| Compound | Space group | Method | Result |
|---|---|---|---|
| CsN3O2Sc4 | P63/mmc, No. 194 | r²SCAN+rVV10 | unit cell volume 261.0 Å³; number of formula units Z 2 |
| BaKP | F-43m, No. 216 | DFT-HSE06 | unit cell volume 444.2 Å³; number of atoms in the cell 12 |
| BaNaSi4 | P2/m, No. 10 | PET-OMAD-S (machine-learned potential) | unit cell volume 139.8 Å³; number of formula units Z 1 |
| K3Na(SeO4)2 | C2/c | DFT-r2SCAN | unit cell volume 887.6 Å³; number of atoms in the cell 56; volume per atom 15.85 Å³ |
| AcAl2 | P63/mmc, No. 194 | DFT-r2SCAN | unit cell volume (12 atoms) 294.0 Å³ |
| Na3Sn2ClF6 | R-3c | RPBE | unit cell volume (hexagonal axes) 1482 Å³; number of atoms in the cell 72; volume per atom 20.58 Å³ |
| OTeTi | P3m1, No. 156 | PBE+rVV10L | unit cell volume (Z = 1) 56.72 Å³ |
| TbScO3 | Pnma | HSEsol | unit cell volume (Z = 4) 240.0 Å³ |
| HfSe6Ti2 | P-31m, No. 162 | BEEF-vdW | unit cell volume 227.0 Å³; number of atoms in the cell 9 |
| Ag6Au2Pd | C2/m, No. 12 | DFT-r2SCAN | unit cell volume (18 atoms) 308.9 Å³; volume per atom 17.16 Å³ |
| TiNb3Al4 | Pmn21 | DFT-r2SCAN | unit cell volume 265.3 Å³; number of formula units Z 2; volume per atom 16.58 Å³ |
| Mg3NZn | Pm-3m, No. 221 | PET-MAD-S 1.6 (machine-learned potential) | unit cell volume 75.86 Å³; number of formula units Z 1 |
| GaInPd2 | P63/mmc, No. 194 | DFT-r2SCAN | unit cell volume 137.2 Å³; number of formula units Z 2; volume per atom 17.15 Å³ |
| O6Si2Sn | C2, No. 5 | PET-OMat-S (machine-learned potential) | unit cell volume (Z = 2) 267.9 Å³ |
| PdSe2 | Pa-3 | PET-OMAD-S (machine-learned potential) | unit cell volume (Z = 4) 232.7 Å³ |
| Y23AgAl8O48 | P1 | DFT-r2SCAN | unit cell volume (80 atoms) 1042 Å³; volume per atom 13.02 Å³ |
| AlGaP2 | Pmn21, No. 31 | LAK | unit cell volume 167.3 Å³; number of atoms in the cell 8 |
| BiSb3Te6 | Pm, No. 6 | PBE+D3(BJ) | unit cell volume (10 atoms) 325.6 Å³ |
| AuCMo2 | R-3m, No. 166 | MACE-MPA-0 (machine-learned potential) | unit cell volume (hexagonal axes, Z = 3) 166.5 Å³ |
| C2N4O4Te3 | C2/c, No. 15 | rVV10 | unit cell volume (52 atoms) 899.3 Å³ |
| CaO3Sr2 | P-3m1, No. 164 | DFT-PBEsol | unit cell volume (6 atoms) 94.12 Å³; volume per atom 15.69 Å³ |
| Mn4Sn | I4/m, No. 87 | DFT-r2SCAN | unit cell volume 161.4 Å³; number of atoms in the cell 10 |
| Lu5In3 | P63/mcm | DFT-PBE | unit cell volume 436.3 Å³; number of formula units Z 2 |
| PbSSe4Zn4 | R3m, No. 160 | DFT-PBEsol | unit cell volume (hexagonal axes) 585.7 Å³; number of formula units Z 3; volume per atom 19.52 Å³ |
| Al2AsSb | P-4m2, No. 115 | DFT (LDA) | unit cell volume (4 atoms) 102.5 Å³ |
| S3SeTeZn5 | Imm2, No. 44 | Stillinger-Weber (force field) | unit cell volume 446.9 Å³; number of formula units Z 2 |
| Ti2PtNiAl2 | P-6m2 | DFT-PBEsol | unit cell volume (6 atoms) 85.97 Å³; volume per atom 14.33 Å³ |
| Rh2ZnGe | Fm-3m | SOGGA | unit cell volume 211.4 Å³; number of formula units Z 4 |
| Zr2MoGa2 | P4/mbm | DFT-PBEsol | unit cell volume 176.8 Å³; number of formula units Z 2 |
| C2N2Nb3V | P4/mmm, No. 123 | DFT-PBEsol | unit cell volume 82.32 Å³; number of formula units Z 1; volume per atom 10.29 Å³ |
| BiSb3Se2Te4 | Cm, No. 8 | DFT-PBEsol | unit cell volume 610.8 Å³; number of formula units Z 2 |
| Ru3Ti4 | I4/mmm, No. 139 | DFT-r2SCAN | unit cell volume (14 atoms) 205.8 Å³; volume per atom 14.70 Å³ |